TlAgAcBr5 (C2/c) | r2SCAN+rVV10 | average volume per atom 35.6 A^3/atom